- orthorhombic Y₄AuGaO (space group Cmcm): r²SCAN density of states at the Fermi level with spin-orbit coupling 0.13 per eV per atom